## NiCr2TiO6 in R3, at 600 K
r2SCAN+U results
frequency below which phonons contribute 50% of κL: 91 cm⁻¹
frequency below which phonons contribute 90% of κL: 224 cm⁻¹

## Mg3SbN in Pm-3m, cubic, calculated at 300 K
DFT (r2SCAN) results
frequency below which phonons contribute 50% of κL: 86 cm⁻¹
frequency below which phonons contribute 90% of κL: 270 cm⁻¹

## Ba2Cu(PO4)2 in C2/m, at 300 K
DFT (r2SCAN) results
frequency below which phonons contribute 50% of κL: 50 cm⁻¹
frequency below which phonons contribute 90% of κL: 168 cm⁻¹

## Al3BC3 in P6_3cm, hexagonal, calculated at 300 K
DFT (r2SCAN) results
frequency below which phonons contribute 50% of κL: 95 cm⁻¹
frequency below which phonons contribute 90% of κL: 226 cm⁻¹

## Ba4TeS3 in Cmmm, at 300 K
r2SCAN+rVV10 results
frequency below which phonons contribute 50% of κL: 33 cm⁻¹
frequency below which phonons contribute 90% of κL: 84 cm⁻¹

## Ga2TeSeS in Cc, at 600 K
r2SCAN+rVV10 results
frequency below which phonons contribute 50% of κL: 27 cm⁻¹
frequency below which phonons contribute 90% of κL: 82 cm⁻¹

## CaIn2As2 in R-3m, at 600 K
r2SCAN+rVV10 results
frequency below which phonons contribute 50% of κL: 46 cm⁻¹
frequency below which phonons contribute 90% of κL: 113 cm⁻¹